{"compound": "NbIrZn", "space_group": "Cmcm", "system": "Mössbauer signal from 193Ir nuclei", "method": "DFT (r2SCAN)", "iridium isomer shift referenced to metallic iridium [mm/s]": 1.65}
{"compound": "Mg2Pd4InSb", "space_group": "R-3m", "method": "DFT (r2SCAN)", "Pd 4d partial density of states at the Fermi level per eV per Pd atom": 0.21, "In 5s partial density of states at the Fermi level per eV per In atom": 0.087, "In 5p partial density of states at the Fermi level per eV per In atom": 0.61, "Sb 5s partial density of states at the Fermi level per eV per Sb atom": 0.11, "Sb 5p partial density of states at the Fermi level per eV per Sb atom": 0.40}
{"compound": "Y2AlInO6", "space_group": "Cm", "system": "biaxial ε_∥ = -2%, (100) plane", "method": "DFT (r2SCAN)", "energy relative to the unstrained structure [meV/atom]": 9.274, "mean in-plane stress σ_∥ (positive = tensile) [GPa]": -5.926}
{"compound": "W2CoRh", "space_group": "I4/mmm", "method": "DFT (r2SCAN)", "Drude plasma energy ħΩ_p [eV]": 5.69, "rms band velocity at the Fermi level [×10⁵ m/s]": 5.82, "λ × ρ_0 [×10⁻¹⁶ Ω m²]": 9.96, "minimum plasma frequency [eV]": 4.55, "maximum plasma frequency [eV]": 6.18, "ρλ product along the best axis [×10⁻¹⁶ Ω m²]": 8.42}
{"compound": "La2Bi7O14", "space_group": "P1", "method": "r²SCAN+rVV10", "hole eff. mass (3° from a) [m_0]": 2.4, "hole effective mass m_h* at 4° from the b* axis [m_0]": 8.3, "effective mass of holes at 10° to the c-axis [m_0]": 29}
{"compound": "M'-type lutetium tantalate", "system": "point defect Ta_Lu", "method": "hybrid DFT (HSE06)", "double acceptor level (-/2-) above E_v [eV]": 5.28, "double acceptor level (-/2-) below E_c [eV]": 0.47, "triple acceptor level (2-/3-) above E_v [eV]": 5.66, "triple acceptor level (2-/3-) below E_c [eV]": 0.10}
{"compound": "Zr3Pt3ZnAl2", "space_group": "Amm2", "method": "DFT (r2SCAN)", "elastic tensor component C11 [GPa]": 176, "elastic tensor component C12 [GPa]": 155, "elastic tensor component C13 [GPa]": 151, "elastic tensor component C22 [GPa]": 241, "elastic tensor component C23 [GPa]": 109, "elastic tensor component C33 [GPa]": 244}
{"compound": "CaIrPtO6", "space_group": "P312", "method": "vdW-DF2", "atomic volume [A^3/atom]": 13.8}
{"compound": "Hg2CdSe2S", "space_group": "Cmc2_1", "system": "free holes", "method": "r²SCAN + spin-orbit coupling", "remark": "The undoped crystal's own electrons and holes change the coefficient by 10 μV/K or more up to 10¹⁹ per cm³ at 300 K, up to 10¹⁹ at 600 K and up to 10²⁰ at 900 K, and the second set's often at heavier doping and lower temperature too. Those values, of which some even have their sign reversed, hang on the gap, and on giving electrons and holes the same relaxation time. r2SCAN usually makes a gap too narrow. HSE06 gives these bands a gap of 0.54 eV", "maximum S²σ/τ at room temperature for abs(S) ≥ 100 μV/K [×10¹⁰ W/(m K² s)]": 5.7, "maximum S²σ/τ at 600 K for abs(S) ≥ 100 μV/K [×10¹⁰ W/(m K² s)]": 23}
{"compound": "wurtzite-derived Mg2SbN3", "space_group": "Cmc2_1", "method": "DFT-PBEsol", "reciprocal of the direction-averaged inverse hole effective mass [m_0]": 0.457}
{"compound": "Sr2NiSn6", "space_group": "Amm2", "method": "DFT (r2SCAN)", "enthalpy of formation [eV/atom]": -0.40}
{"compound": "C15 ScCo2", "method": "revTPSS", "spin magnetic moment of Sc [Bohr magnetons]": 0.21, "spin magnetic moment of Co [Bohr magnetons]": 1.10}
{"compound": "platinum sesquisulfide", "space_group": "R-3m", "system": "free holes", "method": "r²SCAN + spin-orbit coupling", "remark": "The undoped crystal's own electrons and holes change the coefficient by 10 μV/K or more up to 10²¹ per cm³ at 300 K, up to 10²¹ at 600 K and up to 10²¹ at 900 K, and the second set's often at heavier doping and lower temperature too. Those values hang on the overlap, and on giving electrons and holes the same relaxation time. r2SCAN can close a real gap. HSE06 gives these bands no gap", "Seebeck coefficient at 600 K and a carrier concentration of 1e+18 cm⁻³ [μV/K]": 18, "Seebeck coefficient at 600 K and a carrier concentration of 1e+19 cm⁻³ [μV/K]": 18, "Seebeck coefficient at 600 K and a carrier concentration of 1e+20 cm⁻³ [μV/K]": 18, "Seebeck coefficient at 600 K and a carrier concentration of 1e+21 cm⁻³ [μV/K]": 16}
{"compound": "BaFe3(CO3)4", "space_group": "R3", "method": "hybrid DFT (HSE06)", "computed band gap [eV]": 3.79}
{"compound": "perovskite potassium magnesium fluoride", "method": "hybrid DFT (HSE06)", "enthalpy of formation [eV/atom]": -3.42}
{"compound": "AgBi4S7", "space_group": "Cm", "method": "r²SCAN+rVV10", "DOS at the Fermi level (SOC included) [per eV per atom]": 0.37}